DFT results

We ran r2SCAN with HSE06 band edges on a phosphorus dopant on a silicon site in hexagonal Bi2Si3O9 in P6_3/m, hexagonal (Δμ at the growth limit of lowest defect ΔH_f) and found that its formation energy with Fermi level at valence band top (charge +1) is -2.12 eV, its formation energy with Fermi level at valence band top (charge 0) is 1.82 eV and its formation energy with Fermi level at valence band top (charge -1) is 6.80 eV.